{"formula": "MgHgZn6S4Te4", "sg": "#6", "xc": "HSE06 hybrid DFT", "remark": "doubtful: it includes the strain energy of another functional's geometry", "E_mix (ref. MgZn3S2Te2 and HgZn3S2Te2, both R3m) [meV per atom]": -1.708}